First-principles data

- Rb2IF (P4/nmm): r2SCAN+rVV10 conduction-band effective mass 0.40 mₑ
- BiO4Y (I41/amd): MGGAC conduction-band effective mass 0.33 mₑ
- Ba3Cr2PuO9 (P-3m1): r2SCAN+U conduction-band effective mass 18.00 mₑ
- AlCdF6Na (Pnma): r2SCAN meta-GGA conduction-band effective mass 0.70 mₑ
- SrAgBr6 (P-1): r2SCAN+rVV10 conduction-band effective mass 11.00 mₑ
- β-tellurium monoiodide (C2/m): r2SCAN+rVV10 conduction-band effective mass 0.35 mₑ
- Na2SrCaSb2 (P-4m2), 1 + 1 superlattice: r2SCAN meta-GGA (remark: doubtful) conduction-band effective mass 0.60 mₑ
- BaZn2As2 (P-3m1), -1% biaxial strain in the (0001) plane: DFT (PBEsol) (remark: doubtful: the gap is so narrow that the bands may be inverted) conduction-band effective mass 0.10 mₑ
- La2O5Sr2 (Cmce): DFT (PBEsol) conduction-band effective mass 1.30 mₑ
- Mg6SSe4Te (P3m1): DFT-LDA conduction-band effective mass 0.19 mₑ
- Al2PtRh2Ti2 (R3m), superlattice with a 1 + 1 repeat: DFT (PBEsol) conduction-band effective mass 1.34 mₑ
- CaCd2P2 (P-3m1): r2SCAN meta-GGA conduction-band effective mass 0.18 mₑ
- Al3As2GaP2 (P-1): r2SCAN+D4 conduction-band effective mass 0.26 mₑ
- Br8CaPb2Sr (P2/m): r2SCAN+rVV10 conduction-band effective mass 0.64 mₑ
- tetradymite-type Bi2Se2Te, under biaxial strain of +3% in the (11-20) plane: vdW-DF-cx conduction-band effective mass 0.14 mₑ
- CrCuO3SSr2 (P4/nmm): r2SCAN meta-GGA conduction-band effective mass 3.20 mₑ
- GeSiAs2 (Cm), carriers: electrons: HSE06 with spin-orbit coupling where it matters, over all directions conduction-band effective mass 0.30 mₑ
- CrCsF4 (P-62m): r2SCAN+U conduction-band effective mass 1.70 mₑ
- Cu2F2O (Fddd): r2SCAN meta-GGA conduction-band effective mass 14.00 mₑ
- Al2AsSb (R3m): DFT-LDA conduction-band effective mass 0.10 mₑ
- arsenic selenide (As2Se3) (P-1): r2SCAN+rVV10 conduction-band effective mass 0.62 mₑ [experiment: As2Se3 (phase not stated): electron mass 0.36 m_e]
- AsBiMg2Na2 (P4mm): r2SCAN+rVV10 conduction-band effective mass 0.15 mₑ
- AlGa4InSb6 (Pmm2): r2SCAN+D3(BJ) conduction-band effective mass 0.03 mₑ
- CsVO3 (Pbcm): r2SCAN meta-GGA conduction-band effective mass 7.20 mₑ
- AgGaSTe (I212121): optB88-vdW conduction-band effective mass 0.07 mₑ
- Ge7Si3 (Imm2): r2SCAN meta-GGA conduction-band effective mass 0.26 mₑ
- Br8KRbV2 (R-3): r2SCAN+U+rVV10 conduction-band effective mass 14.00 mₑ
- Ba2IrPaS6 (Fm-3m): r2SCAN meta-GGA conduction-band effective mass 4.10 mₑ
- Ag2HgGeTe3Se (Cm): r2SCAN+rVV10 conduction-band effective mass 0.13 mₑ
- Sc2S3 (Fddd): DFT (PBEsol) (remark: doubtful) conduction-band effective mass 0.41 mₑ
- Mg2TiGeO6 (Amm2), 2 + 2 superlattice: r2SCAN meta-GGA conduction-band effective mass 1.40 mₑ
- germanium tetrafluoride (GeF4) (C2/c), under biaxial strain of +1% in the (010) plane: HSE06+D3 conduction-band effective mass 0.73 mₑ